Calculated properties

1. aurous oxide in the cuprite structure: PBEsol+D3 conventional cell volume 103.4 Å³, number of formula units Z 2, volume per atom 17.23 Å³
2. LiBi2NbO6 [R3]: MACE-MPA-0 (machine-learned potential) unit cell volume (hexagonal axes) 425.6 Å³, number of atoms in the cell 30
3. Al5Cu3 [No. 12]: EAM (force field) unit cell volume (Z = 2) 214.4 Å³
4. EuYAl6B8O24 [No. 5]: r²SCAN volume of the unit cell 724.0 Å³, number of formula units Z 2, volume per atom 9.050 Å³
5. Ti7O13 [No. 12]: r²SCAN unit cell volume (Z = 4) 893.6 Å³
6. Al2Ag2TeS3 [No. 5]: r²SCAN+rVV10 volume of the conventional unit cell (16 atoms) 367.8 Å³, volume per atom 22.99 Å³
7. Sc4SSe5 [No. 12]: PET-MAD-S 1.6 (machine-learned potential) unit cell volume 474.5 Å³, number of formula units Z 2, volume per atom 23.73 Å³
8. NiHfGe [No. 62]: PET-OMat-S (machine-learned potential) volume of the conventional unit cell (Z = 4) 184.3 Å³, volume per atom 15.36 Å³
9. trigonal antimony(III) iodide: r²SCAN+D3 cell volume (hexagonal axes) 1001 Å³, number of formula units Z 6
10. TaH2 [Fm-3m]: r²SCAN cell volume (Z = 4) 91.81 Å³
11. GaAlScN3 [No. 156]: PET-OMat-S+D3(BJ) (machine-learned potential) unit-cell volume (6 atoms) 58.00 Å³
12. yttrium hypocarbide electride [No. 166]: HSEsol unit cell volume (hexagonal axes, Z = 3) 203.0 Å³
13. Ni2Pt2Co3Mn3 [No. 99]: HSE06 (remark: doubtful: the cell isn't fully relaxed) cell volume V 134.7 Å³, number of atoms in the cell 10
14. GaAuLi2 [No. 216]: r²SCAN unit cell volume 235.0 Å³, number of atoms in the cell 16
15. Ga5AgS4Se4 [No. 111]: PET-OMat-S (machine-learned potential) unit cell volume (14 atoms) 341.4 Å³
16. SrCa2O3 [No. 164]: r²SCAN cell volume 89.92 Å³, number of formula units Z 1, volume per atom 14.99 Å³